Simulation summary

Formula; Symmetry; System; Theory; Result
Ta3VC2; P3m1; -; PBEsol; "density of states within about 0.2 eV of the Fermi energy 0.332 states/eV per atom; arithmetic mean of the Voigt and Reuss shear moduli 139.1 GPa; Hill-averaged Young's modulus 353.9 GPa; elastic stiffness coefficient c11 485.8 GPa; elastic stiffness coefficient c12 153.2 GPa; elastic stiffness coefficient c13 141.0 GPa"
CaCuP; P6_3/mmc, #194; biaxial ε∥ = -0.5%, (0001) plane; vdW-DF-cx; density of states within about 0.2 eV of the Fermi energy 0.155 states/eV per atom